Simulation summary

Within HSEsol, Co6RhAg3 in P3m1 (remark: another spin order may be lower) is found to have a magnetic moment per formula unit of 12.69 μB.
GaBi23Ge2O40 in P1 was studied in r²SCANh, where its total magnetic moment per formula unit equals 0.00 μB.
MoLiRb2F6 in Fm-3m was studied in r²SCAN+U, where its magnetic moment equals 0.00 μB/formula unit.
Within r2SCAN, fluorite PaO2 is found to have a total magnetic moment per formula unit of 0.00 μB.
Within r2SCAN, U4Ir4TlIn in P4/m (remark: another spin order may be lower) is found to have a total spin moment of 7.78 μB per formula unit.
CoRhFeGa in Pmmm was studied in r²SCAN+SOC (remark: another spin order may be lower), where its net moment equals 4.92 μB/formula unit.
Within SCAN, NiCoPd2 in P-6m2 (remark: another spin order may be lower) is found to have a total spin moment of 3.55 μB/formula unit.
Within HSEsol, ScKSiS4 in C2/m is found to have a total magnetic moment per formula unit of 0.00 μB.
Within r2SCAN, Ga2AsSe in P4/mmm is found to have a total magnetic moment per formula unit of 0.00 μB.
Within r2SCAN, CdMgSeS in Pna21 is found to have a total magnetic moment of 0.00 μB per formula unit.
Within PBEsol, PdYO2 in R-3m is found to have a net moment of 0.00 μB/formula unit.
Within PBEsol, PbAgNiFe in P4mm (remark: another spin order may be lower) is found to have a magnetic moment per formula unit of 3.07 μB.
Within r²SCAN+rVV10, Mo3W3K2Te6 in P-6 is found to have a total spin moment of 0.00 μB per formula unit.
Within r2SCAN, SnYNa in P4/nmm is found to have a magnetic moment of 0.00 μB per formula unit.
Within r2SCAN, MgZn2As2 in P-3m1 is found to have a magnetic moment per formula unit of 0.00 μB.
Ru2Co7Y3 in R-3m was studied in r²SCAN+rVV10 (remark: another spin order may be lower), where its net moment equals 12.89 μB/formula unit.